{"formula": "AsCaNa", "sg": "Pnma", "xc": "r2SCAN+rVV10", "unit cell volume (12 atoms) [Å³]": 311.5}
{"formula": "Ag2HgSe3SiTe", "sg": "Cm", "xc": "DFT-LDA", "unit cell volume [Å³]": 412.0, "number of formula units Z": 2, "volume per atom [Å³]": 25.75}
{"formula": "CH3N3O2S", "sg": "P-1", "xc": "HSE06+D3", "unit cell volume (Z = 2) [Å³]": 228.4}
{"formula": "Cd3Fe2Li5Mn2Rb7Se14", "sg": "C2", "xc": "r2SCAN+rVV10", "unit cell volume (66 atoms) [Å³]": 1740, "volume per atom [Å³]": 26.36}
{"formula": "α-lithium magnesium nitride", "sg": "F-43m", "xc": "PET-OMat-S (machine-learned potential)", "unit cell volume (Z = 4) [Å³]": 125.5}
{"formula": "AlB2P3", "sg": "I-4m2", "xc": "DFT (r2SCAN)", "unit cell volume (Z = 2) [Å³]": 171.8}
{"formula": "GaGe5NiY2", "sg": "Amm2", "xc": "DFT (r2SCAN)", "unit cell volume (18 atoms) [Å³]": 345.6, "volume per atom [Å³]": 19.20}
{"formula": "Sr2GeTcO6", "sg": "Fm-3m", "xc": "DFT (r2SCAN)", "unit cell volume (40 atoms) [Å³]": 470.8}
{"formula": "NiTi", "sg": "P21/m", "xc": "CHGNet 0.3.0 (machine-learned potential)", "unit cell volume (Z = 2) [Å³]": 54.23, "volume per atom [Å³]": 13.56}
{"formula": "GeO4Si", "sg": "C2221", "xc": "DFT (PBEsol)", "unit cell volume [Å³]": 347.2, "number of formula units Z": 4, "volume per atom [Å³]": 14.47}
{"formula": "Ba3OS3SeSi", "sg": "R3m", "xc": "r2SCAN+D3(BJ)-ATM", "unit cell volume (hexagonal axes, Z = 3) [Å³]": 767.3}
{"formula": "Ag2MgS4Si", "sg": "Aem2", "xc": "MACE-MPA-0 (machine-learned potential)", "unit cell volume (32 atoms) [Å³]": 711.9}